{"formula": "Y₂CuAl₃", "sg": "Cm", "xc": "DFT (PBEsol)", "volume of the unit cell (Z = 2) [Å³]": 237.5, "volume per atom [Å³]": 19.80}
{"formula": "Nb5Al2C3", "sg": "R-3m", "xc": "DFT (PBEsol)", "volume of the unit cell (hexagonal axes) [Å³]": 409.5, "number of formula units Z": 3, "volume per atom [Å³]": 13.65}